DFT results

WC gives Ni6AgBi (space group P4/mmm) a calculated VBM–CBM gap of 0.00 eV.